{"compound": "hexagonal Mo5Ge3", "space_group": "P6_3/mcm, No. 193", "method": "optB86b-vdW", "unit cell volume [Å³]": 243.5, "number of atoms in the cell": 16}
{"compound": "rhombohedral Ca2Pt9B6", "space_group": "R-3m, No. 166", "method": "r2SCAN", "unit cell volume (hexagonal axes) [Å³]": 765.5, "number of atoms in the cell": 51}
{"compound": "tetragonal TaW3", "space_group": "P4/mmm, No. 123", "method": "HSE06", "unit cell volume [Å³]": 65.08, "number of atoms in the cell": 4, "volume per atom [Å³]": 16.27}
{"compound": "rhombohedral Mg8PdAl15O32", "space_group": "R-3m, No. 166", "method": "r2SCAN", "unit cell volume (hexagonal axes) [Å³]": 1608, "number of formula units Z": 3}
{"compound": "PbSiAs2", "space_group": "R3m", "method": "LDA", "volume of the unit cell (hexagonal axes) [Å³]": 332.3, "number of formula units Z": 3}
{"compound": "cubic Be3Mn", "space_group": "Pm-3m, No. 221", "method": "PBEsol", "unit cell volume [Å³]": 33.55, "number of formula units Z": 1}
{"compound": "rhombohedral Ca2Fe9Al8", "space_group": "R-3m, No. 166", "method": "r2SCAN", "conventional cell volume (hexagonal axes, Z = 3) [Å³]": 846.4, "volume per atom [Å³]": 14.85}
{"compound": "LuScCu2O2S2", "space_group": "P4mm", "method": "PBEsol", "unit cell volume (Z = 1) [Å³]": 109.7}
{"compound": "cubic LaO2", "space_group": "Fm-3m, No. 225", "method": "PBEsol", "unit cell volume [Å³]": 182.8, "number of formula units Z": 4, "volume per atom [Å³]": 15.23}
{"compound": "PbO", "space_group": "P63mc", "method": "vdW-DF2", "cell volume V (8 atoms) [Å³]": 193.2, "volume per atom [Å³]": 24.15}
{"compound": "Sc2Os5B4", "space_group": "Pbam", "method": "r2SCAN", "unit cell volume [Å³]": 259.2, "number of atoms in the cell": 22}
{"compound": "Si", "method": "Tersoff (force field)", "volume of the conventional unit cell [Å³]": 160.3, "number of atoms in the cell": 8}